DFT results

formula, symmetry, method, result
TiFe, Pm-3m, EAM (force field), volume of the conventional unit cell (2 atoms) 28.14 Å³
cohenite (Fe3C), -, SevenNet-0 (machine-learned potential), conventional cell volume (Z = 4) 151.8 Å³